Simulation summary

compound & symmetry & case & functional & lattice thermal conductivity [W/(m K)] & lattice thermal conductivity κ_pure of isotopically pure material [W/(m K)] & lattice thermal conductivity at a crystallite size of 100 nm [W/(m K)] & lattice thermal diffusivity αL [mm²/s] & volumetric specific heat at constant volume [MJ/(m³ K)] & Cv-weighted anharmonic phonon linewidth as % of frequency \\
\hline
Ba3LaScS6 & R-3c & at 300 K & r²SCAN+rVV10 & 2.1 & 2.1 & 1.4 & 1.5 & 1.43 & 2.1 \\
Cs2Sn2O3 & Pnma & 300 K & r²SCAN+rVV10 & 1.1 & 1.1 & 0.90 & 0.80 & 1.39 & 4.0 \\